Computed values

We ran DFT-r2SCAN on Sc2AgAu2 (space group P4/mbm) and found that its density of states at the Fermi energy is 0.57 per eV per atom. We ran r2SCAN+rVV10 on La$_{3}$BiTe$_{2}$ (space group Immm, No. 71) and found that its density of states at the Fermi energy is 0.55 per eV per atom. We ran r2SCAN+rVV10 on Cr3RhTe8 (space group R-3m) and found that its density of states at the Fermi energy is 0.44 per eV per atom. When CaYNi$_{8}$C$_{2}$ (space group P6/mmm, No. 191) is calculated with DFT-r2SCAN, the density of states at the Fermi energy is 0.78 per eV per atom. When VMnIrZn (space group F-43m, No. 216) is calculated with DFT-r2SCAN, the density of states at the Fermi energy is 0.68 per eV per atom. When Ag$_{3}$Zn$_{4}$F$_{12}$ (space group Im-3, No. 204) is calculated with DFT-r2SCAN, the density of states at the Fermi energy is 0.77 per eV per atom. We ran r2SCAN+rVV10 on Ta$_{2}$WSeS$_{5}$ (space group Cm, No. 8) and found that its density of states at the Fermi energy is 0.52 per eV per atom. We ran DFT-r2SCAN on MgPd$_{3}$As$_{2}$ (space group C2/m, No. 12) and found that its density of states at the Fermi energy is 0.32 per eV per atom. When YRuPdGe$_{2}$ (space group I-4m2, No. 119) is calculated with DFT-r2SCAN, the density of states at the Fermi energy is 0.48 per eV per atom. We ran DFT-r2SCAN on Hf$_{9}$Ni$_{11}$ (space group I4/m, No. 87) and found that its density of states at the Fermi energy is 0.50 per eV per atom. When CaAu$_{4}$Ga$_{2}$Sn (space group R-3m, No. 166) is calculated with DFT-r2SCAN, the density of states at the Fermi energy is 0.28 per eV per atom. When V$_{4}$WMn$_{5}$ (space group P4/mmm, No. 123) is calculated with DFT-r2SCAN, the density of states at the Fermi energy is 0.60 per eV per atom. When BaPb8As6 (space group R-3) is calculated with r2SCAN+rVV10, the density of states at the Fermi energy is 0.031 per eV per atom. When Y8GaP3Te4 (space group R-3m) is calculated with r2SCAN+rVV10, the density of states at the Fermi energy is 0.31 per eV per atom. We ran DFT-r2SCAN on ZrRh$_{2}$Al$_{5}$ (space group I4/mmm, No. 139) and found that its density of states at the Fermi energy is 0.51 per eV per atom. When NbVMo$_{2}$ (space group Fm-3m, No. 225) is calculated with DFT-r2SCAN, the density of states at the Fermi energy is 0.60 per eV per atom.